First-principles data

* Cu2Fe3Ni3 in Cmmm, #65: DFT-LDA (remark: another spin order may be lower) magnetic moment 9.67 μB per formula unit
* PaHIBr in R3m, #160: r²SCAN+rVV10 magnetic moment 2.0 μB per formula unit
* FeNiZn2 in P4/mmm: vdW-DF2 magnetic moment 2.12 μB per formula unit
* AuMnLa2N in P4/mmm, #123: r2SCAN meta-GGA magnetic moment 0.00 μB per formula unit
* double perovskite NbYbBa2O6: r2SCAN meta-GGA (remark: the magnetic order is undecided) magnetic moment 1.0 μB per formula unit
* LuTe3 in Cmcm, #63: DFT-LDA magnetic moment 0.00 μB per formula unit
* AcKS2 in P6_3/mmc, #194: r²SCAN+rVV10 magnetic moment 0.00 μB per formula unit
* Mn2HgCd in Fm-3m: r2SCAN meta-GGA magnetic moment 0.00 μB per formula unit